DFT results

Compound, Space group, Functional, Remark, Result
Pb₃NiN₂O, No. 123, SevenNet-l3i5 (machine-learned potential), doubtful: it relaxed to a cell whose proportions differ from the given one's by over 8%, volume of the unit cell (Z = 1) 126.2 Å³
Zr2TcIn, P4/mmm, DFT-r2SCAN, -, volume of the unit cell (Z = 1) 79.80 Å³
BaCu2Ga, R-3m, SevenNet-l3i5 (machine-learned potential), -, volume of the unit cell (hexagonal axes) 276.7 Å³; number of formula units Z 3
Cs₂NaAcH₆, No. 225, DFT-r2SCAN, -, volume of the unit cell (Z = 4) 900.4 Å³; volume per atom 22.51 Å³
Ta₃BC₂, No. 59, DFT-r2SCAN, -, volume of the unit cell 268.6 Å³; number of atoms in the cell 24
cubic perovskite lithium strontium hydride, -, DFT-r2SCAN, -, volume of the unit cell 54.65 Å³; number of formula units Z 1
Ti₄Mn₄Si₇, No. 139, DFT-r2SCAN, -, volume of the unit cell (60 atoms) 800.4 Å³; volume per atom 13.34 Å³
Cd₂Zn₂Te₃S, No. 8, PET-MAD-S 1.6+D3(BJ) (machine-learned potential), -, volume of the unit cell 918.7 Å³; number of atoms in the cell 32; volume per atom 28.71 Å³
TiMoNi₂Si₂, No. 26, DFT-PBEsol, -, volume of the unit cell (Z = 2) 150.8 Å³
double perovskite LiNd₂IrO₆, -, DFT-PBE, -, volume of the unit cell (20 atoms) 247.0 Å³
Pb₂STe, No. 12, DFT-r2SCAN, -, volume of the unit cell 488.2 Å³; number of formula units Z 4; volume per atom 30.51 Å³
Sr₂TiHfO₆, No. 123, DFT-PBEsol, -, volume of the unit cell 128.8 Å³; number of formula units Z 1